Simulation summary

Formula, Symmetry, lab value, Functional, Longitudinal wave velocity v_l [km s⁻¹], Shear-wave speed [km s⁻¹], Debye characteristic temperature [K]
PtHg, P4/mmm, "PtHg (tetragonal, P4/mmm): Debye temperature 206 K (from recoil-free fraction, in two-phase PtHg/Hg2Pt sample, 199Hg Mössbauer spectroscopy)", LAK, 2.89, 1.22, 153
KOs2O6, Fd-3m, Debye temperature 280 K (β-pyrochlore), GGA-PBEsol, 6.11, 3.55, 482